Simulation summary

Task: estimate the r2SCAN result for NpNi2 (space group C2/m).
Answer: density of states N(E) averaged over approximately EF ± 0.4 eV 1.086 states/eV per atom and maximum local spin moment 3.544 μB

Task: estimate the r2SCAN result for Na substituting for Fe in L12 Fe3Pt (space group Pm-3m) (1 in 24) (remark: doubtful: the cells may differ in a second way, such as a distortion that only some of them made, so their differences needn't come from the stated change).
Answer: density of states N(E) averaged over approximately EF ± 0.4 eV 0.735 states/eV per atom, spin polarization around the Fermi energy -71.54 %, net spin magnetization integrated over the cell 71.33 μB and maximum local spin moment 3.239 μB

Q: What does N12 give for neutral Fe_{Ni} in MnFe2Ni (space group P-6m2) (36-atom supercell)?
A: The density of states N(E) averaged over approximately EF ± 0.4 eV is 1.772 states/eV per atom, the spin polarization around the Fermi energy is -15.49 %, the net spin magnetization integrated over the cell is 70.17 μB and the maximum local spin moment is 2.633 μB.

Task: estimate the r2SCAN result for neutral Co_{B} in LaFeCoB2 (space group I-4m2) (25-atom supercell) (remark: doubtful: the average over energy may be far from the value at the Fermi level itself, and can even change the other way).
Answer: density of states N(E) averaged over approximately EF ± 0.4 eV 0.773 states/eV per atom

Task: estimate the HISS result for Fe2InSi (space group P4/mmm) (spins alternating (100) planes).
Answer: density of states N(E) averaged over approximately EF ± 0.4 eV 0.239 states/eV per atom and maximum local spin moment 2.221 μB

Task: estimate the r2SCAN result for Sn substituting for Sb (8-fold site) in SrMnSb2 (space group P4/nmm) (1 in 16) (remark: not the ground state).
Answer: density of states N(E) averaged over approximately EF ± 0.4 eV 0.457 states/eV per atom, spin polarization around the Fermi energy -38.55 %, net spin magnetization integrated over the cell 37.34 μB and maximum local spin moment 4.439 μB

Task: estimate the r²SCAN-L result for Rh4NiZnIn2 (space group P4/mmm).
Answer: density of states N(E) averaged over approximately EF ± 0.4 eV 0.604 states/eV per atom, spin polarization around the Fermi energy -43.65 % and maximum local spin moment 0.997 μB

Task: estimate the r2SCAN result for WCr2PtC (space group P4/mmm) ((001) plane strained biaxially by -0.5%).
Answer: density of states N(E) averaged over approximately EF ± 0.4 eV 0.676 states/eV per atom, maximum local spin moment 1.832 μB, strain energy Es 1.013 meV/atom and average in-plane stress (tensile positive) -2.676 GPa

Task: estimate the HSE06 result for neutral v_{Hf} (site 1 of 2) in Hf2Ta5MoC6 (space group P1) (28-atom supercell).
Answer: density of states N(E) averaged over approximately EF ± 0.4 eV 0.235 states/eV per atom

Task: estimate the r2SCAN result for Sc3SiSe2 (space group C2/m) (C2/m ordered phase).
Answer: density of states N(E) averaged over approximately EF ± 0.4 eV 0.347 states/eV per atom and energy difference ΔE with respect to the C2/c ordered configuration 0.820 meV/atom

Q: What does SOGGA give for Mn_{Ru} (13-fold site) in NbRu3Si2 (space group P4/mmm) (site fraction 1/12)?
A: The density of states N(E) averaged over approximately EF ± 0.4 eV is 0.572 states/eV per atom.

Task: estimate the r2SCAN result for CrGeAl2 (space group I4/mmm) (at 15 GPa).
Answer: density of states N(E) averaged over approximately EF ± 0.4 eV 0.397 states/eV per atom and maximum local spin moment 2.265 μB

Task: estimate the vdW-DF-cx result for neutral v_{O} (next to 1 Ir and 1 W) in IrWO5 (space group Amm2) (28-atom supercell).
Answer: density of states N(E) averaged over approximately EF ± 0.4 eV 0.340 states/eV per atom

Task: estimate the BEEF-vdW result for Ti_{V} (site 4 of 7) in V15W (space group Cmmm) (Ti doping level: 6.67%).
Answer: density of states N(E) averaged over approximately EF ± 0.4 eV 1.685 states/eV per atom

Q: What does AM05 give for ordered YPdCd0.5Hg0.5Ge2 (space group C222)?
A: The density of states N(E) averaged over approximately EF ± 0.4 eV is 0.266 states/eV per atom.

Task: estimate the PBEsol result for Ta_{Os} in Li2NbOsO6 (space group R-3) (site fraction 1/4) (remark: not the ground state).
Answer: density of states N(E) averaged over approximately EF ± 0.4 eV 0.295 states/eV per atom, spin polarization around the Fermi energy 16.22 %, net spin magnetization integrated over the cell 5.513 μB and maximum local spin moment 0.748 μB

Q: What does LDA+U give for RbRuO3 (space group R-3m)?
A: The density of states N(E) averaged over approximately EF ± 0.4 eV is 0.368 states/eV per atom.

Task: estimate the r²SCAN+D3(BJ)-ATM result for neutral v_{Ga} in Rh6PtGa (space group C2/m) (32-atom supercell).
Answer: density of states N(E) averaged over approximately EF ± 0.4 eV 1.181 states/eV per atom

Q: What does PBEsol give for neutral v_{Zn} in Sc2ZrZn (space group P4/mmm) (32-atom supercell)?
A: The density of states N(E) averaged over approximately EF ± 0.4 eV is 1.086 states/eV per atom.

Q: What does GFN1-xTB (tight binding) give for W3S8O (space group Cmmm) (at 6 GPa)?
A: The density of states N(E) averaged over approximately EF ± 0.4 eV is 0.417 states/eV per atom.

Q: What does rSCAN give for Cd_{Al} in PdGa4Al (space group I4/mcm) (Cd doping level: 25%) (remark: doubtful)?
A: The density of states N(E) averaged over approximately EF ± 0.4 eV is 0.278 states/eV per atom.

Q: What does PBEsol give for Au_{Mo} in dimolybdenum carbide (Mo2C) (space group P-31m) (site fraction 1/18)?
A: The density of states N(E) averaged over approximately EF ± 0.4 eV is 0.604 states/eV per atom.

Task: estimate the PBEsol+SOC result for Pd_{Sn} in delta-AuSn (Pd doping level: 25%).
Answer: density of states N(E) averaged over approximately EF ± 0.4 eV 0.482 states/eV per atom

Task: estimate the MS-PBEl result for ordered Sc2In0.5Al0.25Ga0.25 (space group Imm2).
Answer: density of states N(E) averaged over approximately EF ± 0.4 eV 1.097 states/eV per atom

Q: What does r²SCAN+SOC give for La4FeCuCo2Ge8 (space group Cm) (-4.5% (001) biaxial strain, out-of-plane dimension fixed)?
A: The density of states N(E) averaged over approximately EF ± 0.4 eV is 0.467 states/eV per atom.

Task: estimate the rSCAN result for arsenic monoselenide (AsSe) (space group Cmc2_1) (at 4.5 GPa).
Answer: density of states N(E) averaged over approximately EF ± 0.4 eV 0.335 states/eV per atom

Task: estimate the r2SCAN result for Ni_{Mn} in MnRh2Ga (space group Fm-3m) (Ni doping level: 25%).
Answer: density of states N(E) averaged over approximately EF ± 0.4 eV 0.457 states/eV per atom, spin polarization around the Fermi energy 33.65 %, net spin magnetization integrated over the cell 15.81 μB and maximum local spin moment 3.907 μB

Task: estimate the LDA result for GeAs (space group I4mm).
Answer: density of states N(E) averaged over approximately EF ± 0.4 eV 0.269 states/eV per atom

Q: What does LDA give for δ-Pd2Al3?
A: The density of states N(E) averaged over approximately EF ± 0.4 eV is 0.232 states/eV per atom.

Q: What does HSE06 give for Ti5Al11 (space group P4mm)?
A: The density of states N(E) averaged over approximately EF ± 0.4 eV is 0.300 states/eV per atom.

Task: estimate the r2SCAN result for Ca3YLu2Ir6 (space group Cmmm).
Answer: density of states N(E) averaged over approximately EF ± 0.4 eV 0.378 states/eV per atom

Q: What does PBEsol give for A15 Mo3Pt (space group Pm-3n)?
A: The density of states N(E) averaged over approximately EF ± 0.4 eV is 0.994 states/eV per atom.